{"compound": "monoclinic Al2Te3", "space_group": "Cc, monoclinic", "method": "r2SCAN", "volume of the conventional unit cell [Å³]": 654.6, "number of formula units Z": 4}
{"compound": "Ni2RhPt8", "space_group": "C2/m", "method": "r2SCAN", "volume of the conventional unit cell (22 atoms) [Å³]": 318.6}
{"compound": "tetragonal Sn2BaS3", "space_group": "I4/mmm, tetragonal", "method": "AM05", "volume of the unit cell [Å³]": 328.8, "number of formula units Z": 2, "volume per atom [Å³]": 27.40}
{"compound": "orthorhombic C6H6NO5P", "space_group": "Fdd2, orthorhombic", "method": "r2SCAN+rVV10", "unit cell volume [Å³]": 2885, "number of atoms in the cell": 304}
{"compound": "tetragonal ReHgO3", "space_group": "I4mm, tetragonal", "method": "r2SCAN+rVV10", "unit cell volume (Z = 8) [Å³]": 646.0}
{"compound": "monoclinic Zn5Pt2Sr5", "space_group": "C2/m, monoclinic", "method": "r2SCAN", "cell volume V (Z = 2) [Å³]": 655.0}
{"compound": "In5AlN6", "space_group": "R3", "method": "r2SCAN", "cell volume (hexagonal axes, Z = 3) [Å³]": 526.1, "volume per atom [Å³]": 14.61}
{"compound": "monoclinic Cu4NiGe", "space_group": "P2_1/m, monoclinic", "method": "r2SCAN", "cell volume [Å³]": 140.4, "number of formula units Z": 2, "volume per atom [Å³]": 11.70}
{"compound": "rhombohedral Zn3CrP4", "space_group": "R-3m, rhombohedral", "method": "r2SCAN+rVV10", "cell volume (hexagonal axes, Z = 6) [Å³]": 857.8}
{"compound": "monoclinic ordered Sc0.8Ga0.2N", "space_group": "C2/m, monoclinic", "method": "PET-OMat-S (machine-learned potential)", "volume of the unit cell (20 atoms) [Å³]": 224.7}
{"compound": "Zr2AuIn", "space_group": "P4/mmm", "method": "r2SCAN", "unit-cell volume [Å³]": 82.80, "number of formula units Z": 1, "volume per atom [Å³]": 20.70}
{"compound": "zinc-blende ZnS", "space_group": "F-43m", "method": "PET-OMat-S (machine-learned potential)", "unit-cell volume [Å³]": 161.6, "number of atoms in the cell": 8}
{"compound": "tetragonal Pd12HfMg3", "space_group": "P4/mmm, tetragonal", "method": "r2SCAN", "cell volume V [Å³]": 245.9, "number of atoms in the cell": 16}
{"compound": "trigonal Pb2Pt", "space_group": "P31m, trigonal", "method": "PBEsol", "unit cell volume [Å³]": 224.7, "number of formula units Z": 3}
{"compound": "orthorhombic BiMn4Sb3", "space_group": "Pmm2, orthorhombic", "method": "r2SCAN", "unit cell volume [Å³]": 178.3, "number of atoms in the cell": 8}
{"compound": "tetragonal NaInO", "space_group": "P4/mmm, tetragonal", "method": "PBE+rVV10L", "unit-cell volume [Å³]": 51.33, "number of atoms in the cell": 3}
{"compound": "trigonal In2Ag2AuNi", "space_group": "P3m1, trigonal", "method": "PBEsol", "unit cell volume (6 atoms) [Å³]": 102.1}
{"compound": "Au2BrCl", "space_group": "I41md", "method": "r2SCAN+D3(BJ)-ATM", "cell volume [Å³]": 424.5, "number of formula units Z": 4}
{"compound": "monoclinic InYLa2O6", "space_group": "P2_1/c, monoclinic", "method": "r2SCAN", "volume of the conventional unit cell (20 atoms) [Å³]": 293.2}
{"compound": "trigonal ZrSSe", "space_group": "P3m1, trigonal", "method": "MACE-MPA-0+D3(BJ) (machine-learned potential)", "unit cell volume (3 atoms) [Å³]": 70.06}
{"compound": "cubic PbCsBr3", "space_group": "Pm-3m, cubic", "method": "HSE06", "unit-cell volume [Å³]": 211.8, "number of atoms in the cell": 5}
{"compound": "hexagonal CuNiSr2Sb2", "space_group": "P-6m2, hexagonal", "method": "HSE06", "unit cell volume [Å³]": 155.1, "number of formula units Z": 1}
{"compound": "Li3Ge2Si4N9", "space_group": "Cm", "method": "r2SCAN", "unit cell volume (Z = 2) [Å³]": 364.0, "volume per atom [Å³]": 10.11}
{"compound": "rhombohedral ordered MnCo2In0.5Al0.5", "space_group": "R-3m, rhombohedral", "method": "MACE-MPA-0 (machine-learned potential)", "volume of the conventional unit cell (hexagonal axes, 24 atoms) [Å³]": 302.9, "volume per atom [Å³]": 12.62}
{"compound": "Pd2HfGa", "space_group": "P63/mmc", "method": "r2SCAN", "conventional cell volume [Å³]": 134.5, "number of atoms in the cell": 8}
{"compound": "cubic CrMo2W", "space_group": "F-43m, cubic", "method": "LAK", "cell volume (Z = 4) [Å³]": 243.1}
{"compound": "rhombohedral VZrC2", "space_group": "R3m, rhombohedral", "method": "r2SCAN", "unit-cell volume (hexagonal axes) [Å³]": 165.7, "number of atoms in the cell": 12, "volume per atom [Å³]": 13.81}
{"compound": "rhombohedral Pt6Y2Si", "space_group": "R-3m, rhombohedral", "method": "PET-OMAD-S (machine-learned potential)", "volume of the conventional unit cell (hexagonal axes) [Å³]": 465.4, "number of atoms in the cell": 27, "volume per atom [Å³]": 17.24}
{"compound": "orthorhombic CuPtRhTi", "space_group": "Pmmm, orthorhombic", "method": "PET-OMat-S (machine-learned potential)", "unit cell volume [Å³]": 56.48, "number of formula units Z": 1}
{"compound": "Hg3ZnS2Te2", "space_group": "Pmm2", "method": "r2SCAN", "cell volume V [Å³]": 229.9, "number of atoms in the cell": 8}
{"compound": "hexagonal Sn2InFe3", "space_group": "P6/mmm, hexagonal", "method": "HSE06", "remark": "not the ground state; doubtful", "unit-cell volume [Å³]": 115.7, "number of formula units Z": 1, "volume per atom [Å³]": 19.29}
{"compound": "hexagonal Al3Fe2RhZr3", "space_group": "P-62m, hexagonal", "method": "PBEsol", "unit cell volume [Å³]": 142.4, "number of formula units Z": 1}